LDA+U predicts that trigonal Ba2MnO3 in P-3m1, trigonal (remark: another spin order may be lower) has a net magnetic moment of 5.00 μB/formula unit.